Computed values

According to MS2, θ-tantalum mononitride has a cell volume (2 atoms) of 21.34 Å³.
According to DFT-r2SCAN, Al2Cu2TeS3 [C2, #5] has a unit cell volume of 325.1 Å³ and a number of formula units Z of 2.